{"formula": "Ga3B4P7", "sg": "I-4m2", "case": "-3% biaxial strain in the (100) plane", "xc": "DFT (PBEsol)", "lowest optical-branch frequency at the BZ center (negative for an imaginary mode) [1/cm]": 79.30}
{"formula": "AlNS2Cl4", "sg": "Pnma", "xc": "r2SCAN+rVV10 shifted to the HSE06 gap", "computed absorption onset relative to the band gap [eV]": 0.09, "threshold energy for direct absorption of 10 per micrometer [eV]": 3.19, "direct optical absorption coefficient α at λ = 589 nm [per μm]": 0.00, "ideal solar cell efficiency for a 0.5 μm thick absorber with direct absorption only [%]": 3.4}
{"formula": "ScZrMnB6 (scandium zirconium manganese boride)", "sg": "Pbam", "case": "double counting: fixed, kelvin: 600", "xc": "PBEsol+DMFT at 600 K with a fixed double counting", "magnetic-ion share of the DMFT DOS at the gap edge where that share is smaller (0 if gapless or if a wide band sets the gap) [%]": 0.00, "mean long-time local moment on manganese in dynamical mean-field theory [μB]": 0.30}
{"formula": "amorphous Zr0.7P0.3O2.15 on 4H-SiC", "xc": "r2SCAN with hybrid band edges", "remark": "a learned potential made the glass; this method failed a lab check: barrier for electrons", "conduction band offset (Zr0.7P0.3O2.15 relative to 4H-SiC) [eV]": 1.13}
{"formula": "intermetallic Sr2Cu2Zn", "sg": "Immm", "xc": "r2SCAN meta-GGA", "formation energy [eV/atom]": -0.10}
{"formula": "intermetallic Ca2LaNi9", "sg": "R-3m", "xc": "r2SCAN meta-GGA", "partial DOS of Ca 3d states at EF per eV and Ca atom": 0.15, "partial DOS of La 5d states at EF per eV and La atom": 0.32, "partial DOS of La 4f states at EF per eV and La atom": 0.045, "partial DOS of Ni 3d states at EF per eV and Ni atom": 0.62}
{"formula": "Sc2CuAgSn2", "sg": "P3m1", "xc": "r2SCAN meta-GGA", "mean ε2 over 800–2500 nm (interband only, no Drude term)": 16}
{"formula": "C4H6O3", "sg": "P21/c", "xc": "r2SCAN+SOC", "spin splitting of the valence band [meV]": 0.00, "VB spin-splitting coefficient α [eV Å]": 0.00, "spin splitting of the conduction band [meV]": 0.00, "coefficient α of the linear-in-k spin splitting in the conduction band [eV Å]": 0.00}